Au4Zr3Ge2 (P-62m) | r2SCAN | avg. Im ε_inter for λ from 800 to 2500 nm 23
Ag5Au2Zn (Pbam) | r2SCAN | avg. Im ε_inter for λ from 800 to 2500 nm 20
InY2Si2 (Pbam) | r2SCAN | avg. Im ε_inter for λ from 800 to 2500 nm 32
Sc3Cu4Sn2Si2 (Immm) | r2SCAN | avg. Im ε_inter for λ from 800 to 2500 nm 21
Pt2IrSb6 (P-31m) | r2SCAN | avg. Im ε_inter for λ from 800 to 2500 nm 16
InAs3 (R-3m) | r2SCAN | avg. Im ε_inter for λ from 800 to 2500 nm 7.3
Sn2NbSc3C2 (P3m1) | r2SCAN | avg. Im ε_inter for λ from 800 to 2500 nm 25
IrMgGe (Pnma) | r2SCAN | avg. Im ε_inter for λ from 800 to 2500 nm 18
InPt9Y2 (P4/mmm) | r2SCAN | avg. Im ε_inter for λ from 800 to 2500 nm 34
La2TiIr4Si3 (P-4m2) | r2SCAN | avg. Im ε_inter for λ from 800 to 2500 nm 27
Sn2AlBa (Cmcm) | r2SCAN | avg. Im ε_inter for λ from 800 to 2500 nm 19
Zr6C4As (Cmcm) | r2SCAN | avg. Im ε_inter for λ from 800 to 2500 nm 28